Simulation summary

1. trigonal Ge₂V₃C₃Sn₂ in P3m1, No. 156: PBE unit cell volume (10 atoms) 169.9 Å³, volume per atom 16.99 Å³
2. trigonal Sn₃SiGe₄ in P3m1, No. 156: PBE unit cell volume (8 atoms) 223.0 Å³, volume per atom 27.87 Å³
3. tetragonal Ru₄ZnSi₃ in P4/mmm, No. 123: r2SCAN unit cell volume 100.0 Å³, number of atoms in the cell 8
4. triclinic C₃₂H₂₄N₂O₂ in P1̄, No. 2: r2SCAN+rVV10 conventional cell volume 538.2 Å³, number of formula units Z 1
5. orthorhombic Fe₂OCl₄ in Cmc2₁, No. 36: r2SCAN+U+rVV10 unit cell volume 588.0 Å³, number of formula units Z 4
6. orthorhombic Cd₄STe₃ in Amm2, No. 38: r2SCAN+D3(BJ) unit cell volume 513.9 Å³, number of formula units Z 2
7. matlockite (PbFCl) in P4/nmm: r2SCAN unit cell volume 122.3 Å³, number of atoms in the cell 6
8. monoclinic Cs₄NiPtSe₄ in Cm, No. 8: PBEsol unit cell volume (20 atoms) 630.7 Å³
9. rhombohedral Hf₂₁TlGe₂C₁₄Sb₁₂ in R3̄, No. 148: r2SCAN volume of the unit cell (hexagonal axes) 3081 Å³, number of formula units Z 3
10. orthorhombic ZnVO₃ in Pnma, No. 62: PBEsol conventional cell volume (20 atoms) 188.6 Å³
11. monoclinic TeSe₂ in C2, No. 5: PBE+D3(BJ) (remark: doubtful: it relaxed to a cell whose proportions differ from the given one's by over 8%) conventional cell volume (6 atoms) 158.3 Å³
12. rhombohedral MgP₃ in R3̄m, No. 166: PBEsol unit-cell volume (hexagonal axes) 446.3 Å³, number of formula units Z 6
13. Ti2MoN3 in Immm: AM05 volume of the unit cell 113.9 Å³, number of atoms in the cell 12
14. cubic LuRu in Pm3̄m, No. 221: LDA conventional cell volume 34.37 Å³, number of formula units Z 1
15. trigonal Rb₃ReO₅ in P3̄, No. 147: r2SCAN unit-cell volume 1241 Å³, number of formula units Z 6, volume per atom 22.98 Å³
16. orthorhombic Ta₇Nb₃Ir₃Pt₇ in Pmm2, No. 25: PBE unit cell volume (Z = 1) 328.0 Å³
17. InP: LDA unit-cell volume (8 atoms) 199.2 Å³
18. tetragonal CuAgZnSiTe₄ in I4̄, No. 82: r2SCAN cell volume V (16 atoms) 451.4 Å³
19. orthorhombic ZrTiGe₂O₈ in C222, No. 21: r2SCAN+D3(BJ)-ATM conventional cell volume 278.8 Å³, number of formula units Z 2
20. trigonal ZnSnCl₆ in P3̄, No. 147: PET-MAD-S 1.6+D3(BJ) (machine-learned potential) unit cell volume 568.1 Å³, number of atoms in the cell 24, volume per atom 23.67 Å³
21. cubic Ca₂Nb₂O₆F in Fd3̄m, No. 227: PBEsol conventional cell volume 1096 Å³, number of formula units Z 8
22. triclinic C₆H₅O₄N₃ in P1̄, No. 2: r2SCAN+rVV10 cell volume 695.5 Å³, number of atoms in the cell 72
23. tetragonal CaCu₄Si₂ in I4/mcm, No. 140: r2SCAN unit cell volume 408.5 Å³, number of atoms in the cell 28
24. tetragonal Pt₂Ni₂GeSi in P4mm, No. 99: LAK unit-cell volume (6 atoms) 81.59 Å³